First-principles data

[PET-MAD-S 1.6 (machine-learned potential)] SnGe3 in R3m, no. 160: unit cell volume (hexagonal axes) = 313.6 Å³, number of formula units Z = 3
[DFT (r2SCAN)] Al2Rh3B2 in Cmmm, no. 65: conventional cell volume (14 atoms) = 159.6 Å³
[DFT (r2SCAN)] Ga2Ru3Ta3 in R3m, no. 160: unit cell volume (hexagonal axes, 24 atoms) = 365.8 Å³, volume per atom = 15.24 Å³
[DFT (r2SCAN)] TcSc3C4 in Immm, no. 71: conventional cell volume (Z = 2) = 186.1 Å³
[AM05] HfSi4CGe4 in R3m, no. 160: volume of the unit cell (hexagonal axes, Z = 3) = 571.5 Å³
[r2SCAN+rVV10] Si2STe2Se in Cm, no. 8: volume of the unit cell = 373.7 Å³, number of atoms in the cell = 12
[PET-OMat-S (machine-learned potential)] SiC7 in P-43m, no. 215: cell volume = 55.52 Å³, number of formula units Z = 1, volume per atom = 6.941 Å³
[PBE+D3(BJ)] ordered W0.75Mo0.25Se2 in Pmm2, no. 25: volume of the conventional unit cell = 238.1 Å³, number of atoms in the cell = 12, volume per atom = 19.84 Å³
[MACE-MPA-0 (machine-learned potential)] corundum-type titanium(III) oxide: cell volume (hexagonal axes, 30 atoms) = 316.8 Å³
[DFT (r2SCAN)] Nb2ScSe in P4/nmm, no. 129: cell volume (Z = 2) = 160.4 Å³
[r2SCAN+rVV10] CuAu7 in Fmmm, no. 69: unit cell volume = 531.2 Å³, number of atoms in the cell = 32, volume per atom = 16.60 Å³
[DFT (r2SCAN)] Pd3Au4 in Immm, no. 71: cell volume (Z = 2) = 228.9 Å³